Computed values

Within AMSET without the carriers' screening of phonons (r²SCAN's bands fitted to HSE06's, with spin-orbit coupling), PoSe2 (space group P-3m1, No. 164) (temperature: 600, bands: hse06, carriers: electrons, doping: 19) is found to have a relative contribution of polar optical phonons to electron scattering in the pure crystal at 600 K of 91 %, an inverse electron lifetime due to polar phonons in the impurity-free crystal at 600 K of 97.4 per ps, an electrical conductivity σ calculated with AMSET for 10¹⁹ cm⁻³ electron doping at 600 K of 176 S/cm and a thermoelectric power from AMSET for 10¹⁹ electrons/cm³ at 600 K of -106 uV/K.